First-principles data

We ran r2SCAN+rVV10 on AlTiNS2 (P-6m2) and found that its volume of the conventional unit cell is 77.70 Å³ and its number of formula units Z is 1.